DFT results

r²SCAN+rVV10 with HSE06 band edges gives trigonal PbSb2O6(11-20)/tetragonal CuGaS2(103) a valence band offset (PbSb2O6 relative to CuGaS2) of -2.02 eV and a conduction band offset (PbSb2O6 relative to CuGaS2) of -0.994 eV. r²SCAN+rVV10 with HSE06 band edges predicts that orthorhombic CaSO4(001)/cubic CaF2(111) has a valence band offset (CaSO4 relative to CaF2) of 1.15 eV and a conduction band offset (CaSO4 relative to CaF2) of -0.12 eV. r²SCAN+rVV10 with HSE06 band edges predicts that R-3 ZnSnF6(01-12) on I41/amd TiO2(101) has a valence band offset (ZnSnF6 relative to TiO2) of -2.35 eV and a conduction band offset (ZnSnF6 relative to TiO2) of 0.38 eV. r²SCAN+rVV10 with HSE06 band edges gives F-43m GaP(110) on F-43m BP(110) a valence band offset (GaP relative to BP) of -0.42 eV and a conduction band offset (GaP relative to BP) of -0.15 eV. r²SCAN+rVV10 with HSE06 band edges predicts that orthorhombic Si2N2O(110)/rhombohedral Ga2O3(01-12) has a valence band offset (Si2N2O relative to Ga2O3) of 1.02 eV and a conduction band offset (Si2N2O relative to Ga2O3) of 3.04 eV. r²SCAN+rVV10 with HSE06 band edges gives tetragonal ZrO2(101)/monoclinic V2O5(001) a valence band offset (ZrO2 relative to V2O5) of 1.47 eV and a conduction band offset (ZrO2 relative to V2O5) of 4.33 eV. r²SCAN+rVV10 gives cubic Si(110)/tetragonal InGaP2(112) [zincblende (110)], fit 2 (remark: not checked against measurements) a valence band offset (Si relative to InGaP2) of 0.03 eV and a conduction band offset (Si relative to InGaP2) of -0.60 eV. r²SCAN+rVV10 with HSE06 band edges predicts that tetragonal CuAlS2(101)/orthorhombic BaTiO3(010) has a valence band offset (CuAlS2 relative to BaTiO3) of 2.63 eV and a conduction band offset (CuAlS2 relative to BaTiO3) of 2.25 eV. r²SCAN+rVV10 with HSE06 band edges gives trigonal MgBr2(0001)/tetragonal Cs2HgO2(001), fit 2 a valence band offset (MgBr2 relative to Cs2HgO2) of -4.21 eV and a conduction band offset (MgBr2 relative to Cs2HgO2) of -2.16 eV. r²SCAN+rVV10 with HSE06 band edges predicts that orthorhombic Sr2In2O5(100)/orthorhombic SrZrO3(010) has a valence band offset (Sr2In2O5 relative to SrZrO3) of -0.40 eV and a conduction band offset (Sr2In2O5 relative to SrZrO3) of -3.40 eV. r²SCAN+rVV10 with HSE06 band edges gives Pm-3m BaZrO3(100) on P63mc CuI(10-10) a valence band offset (BaZrO3 relative to CuI) of -1.86 eV and a conduction band offset (BaZrO3 relative to CuI) of 0.224 eV. r²SCAN+rVV10 with HSE06 band edges gives trigonal Ba3MgNb2O9(11-20)/cubic K2PtCl6(110) a valence band offset (Ba3MgNb2O9 relative to K2PtCl6) of 0.963 eV and a conduction band offset (Ba3MgNb2O9 relative to K2PtCl6) of 2.30 eV. r²SCAN+rVV10 with HSE06 band edges gives cubic ZnTe(110)/cubic La2Zr2O7(110) a valence band offset (ZnTe relative to La2Zr2O7) of 2.58 eV and a conduction band offset (ZnTe relative to La2Zr2O7) of -0.93 eV. r²SCAN+rVV10 with HSE06 band edges predicts that tetragonal InGaAs2(100) [zincblende (110)]/cubic Ge(110) (remark: not checked against measurements) has a valence band offset (InGaAs2 relative to Ge) of -0.44 eV and a conduction band offset (InGaAs2 relative to Ge) of -0.56 eV. r²SCAN+rVV10 with HSE06 band edges gives hexagonal MoS2(0001)/tetragonal CaHCl(001) a valence band offset (MoS2 relative to CaHCl) of 1.44 eV and a conduction band offset (MoS2 relative to CaHCl) of -2.04 eV. r²SCAN+rVV10 with HSE06 band edges gives tetragonal Ba2OTe(001)/orthorhombic ScAlN2(010) [wurtzite (10-10)] a valence band offset (Ba2OTe relative to ScAlN2) of 0.02 eV and a conduction band offset (Ba2OTe relative to ScAlN2) of -1.78 eV. HSE06 hybrid DFT predicts that cubic Si(110)/tetragonal CuAlS2(110), fit 2 (remark: not checked against measurements) has a valence band offset (Si relative to CuAlS2) of 1.31 eV and a conduction band offset (Si relative to CuAlS2) of -0.69 eV. r²SCAN+rVV10 with HSE06 band edges gives Ia-3 Sc2O3(100) on Pm-3m CsHgF3(100) a valence band offset (Sc2O3 relative to CsHgF3) of -0.05 eV and a conduction band offset (Sc2O3 relative to CsHgF3) of 3.30 eV. r²SCAN+rVV10 with dielectric-dependent hybrid r²SCAN band edges gives cubic InP(111)B/cubic AlAs(111)A, fit 3 (remark: not checked against measurements) a valence band offset (InP relative to AlAs) of 0.18 eV and a conduction band offset (InP relative to AlAs) of -0.52 eV. r²SCAN+rVV10 with HSE06 band edges predicts that cubic GaAs(110)/cubic LaP(100) has a valence band offset (GaAs relative to LaP) of -0.36 eV and a conduction band offset (GaAs relative to LaP) of 0.88 eV. r²SCAN+rVV10 with HSE06 band edges predicts that cubic BeS(111)B/hexagonal InGaO3(0001) has a valence band offset (BeS relative to InGaO3) of 1.47 eV and a conduction band offset (BeS relative to InGaO3) of 2.25 eV. r²SCAN+rVV10 with HSE06 band edges predicts that cubic Mg2GeO4(111)/orthorhombic Li2PdO2(011) has a valence band offset (Mg2GeO4 relative to Li2PdO2) of -1.80 eV and a conduction band offset (Mg2GeO4 relative to Li2PdO2) of 0.21 eV. r²SCAN+rVV10 with HSE06 band edges predicts that cubic Cs2PbCl6(111)/cubic Si(100), fit 3 has a valence band offset (Cs2PbCl6 relative to Si) of -2.30 eV and a conduction band offset (Cs2PbCl6 relative to Si) of -0.997 eV. r²SCAN+rVV10 with HSE06 band edges gives cubic CaSe(100)/cubic Mg3NF3(100) a valence band offset (CaSe relative to Mg3NF3) of 1.27 eV and a conduction band offset (CaSe relative to Mg3NF3) of -1.36 eV.